{"compound": "InGaF₆", "space_group": "R-3, #148", "method": "HSE06", "density-of-states mass of the electrons in HSE06 [mₑ]": 0.51, "complexity factor of the electrons in HSE06": 1, "electron mass in HSE06, in the lightest direction [mₑ]": 0.48, "electron mass in HSE06, in the heaviest direction [mₑ]": 0.53, "assured complexity factor of the electrons in HSE06": 1, "assured density-of-states mass of the electrons in HSE06 [mₑ]": 0.51}